Calculated properties

DFT-r2SCAN predicts that TiP-type HfAs (P63/mmc) has an unscreened plasma frequency of 3.1 eV, an rms Fermi velocity of 0.48 ×10⁶ m/s, a logarithmic moment ω_ln of the Eliashberg function of 13 meV, a ħω̄_2 of 16 meV, a λ⟨ω²⟩ of 72 meV² and a phonon energy ħω where cumulative λ(ω) reaches λ/2 of 13 meV.